Computed values

| Crystal | Space group | Theory | Result |
|---|---|---|---|
| C₁₄H₁₃N₃O₆ | P2₁ | r²SCAN+rVV10 | mean atoms-in-molecules (AIM) basin volume for C 10.1 Å³; mean atoms-in-molecules (AIM) basin volume for H 5.3 Å³; mean atoms-in-molecules (AIM) basin volume for O 16.7 Å³; mean atoms-in-molecules (AIM) basin volume for N 9.4 Å³ |
| Ag₂Cr₂VS₆ | C2/m | r2SCAN | mean atoms-in-molecules (AIM) basin volume for Ag 25.3 Å³; mean atoms-in-molecules (AIM) basin volume for Cr 9.4 Å³; mean atoms-in-molecules (AIM) basin volume for V 9.1 Å³; mean atoms-in-molecules (AIM) basin volume for S 23.7 Å³ |
| LaSc₂Ni₉ | R3̄m | r2SCAN | mean atoms-in-molecules (AIM) basin volume for La 18.8 Å³; mean atoms-in-molecules (AIM) basin volume for Sc 10.7 Å³; mean atoms-in-molecules (AIM) basin volume for Ni 13.7 Å³ |
| gamma-Li₃PS₄ | - | r2SCAN | mean atoms-in-molecules (AIM) basin volume for Li 3.7 Å³; mean atoms-in-molecules (AIM) basin volume for P 10.3 Å³; mean atoms-in-molecules (AIM) basin volume for S 34.0 Å³ |
| Cr2Pu3N6 | I4/mmm | r2SCAN | mean atoms-in-molecules (AIM) basin volume for Cr 7.9 Å³; mean atoms-in-molecules (AIM) basin volume for Pu 16.5 Å³; mean atoms-in-molecules (AIM) basin volume for N 11.5 Å³ |
| C₁₃H₁₁N₃O₇ | P2₁ | r²SCAN+rVV10 | mean atoms-in-molecules (AIM) basin volume for C 10.0 Å³; mean atoms-in-molecules (AIM) basin volume for H 4.6 Å³; mean atoms-in-molecules (AIM) basin volume for O 16.2 Å³; mean atoms-in-molecules (AIM) basin volume for N 8.7 Å³ |
| BaPt₂ZnGa | I4̄m2 | r2SCAN | mean atoms-in-molecules (AIM) basin volume for Ba 24.2 Å³; mean atoms-in-molecules (AIM) basin volume for Pt 26.1 Å³; mean atoms-in-molecules (AIM) basin volume for Zn 14.0 Å³; mean atoms-in-molecules (AIM) basin volume for Ga 15.1 Å³ |
| MgSb2O4 | P42/mbc | r2SCAN | mean atoms-in-molecules (AIM) basin volume for Mg 4.6 Å³; mean atoms-in-molecules (AIM) basin volume for Sb 22.4 Å³; mean atoms-in-molecules (AIM) basin volume for O 14.6 Å³ |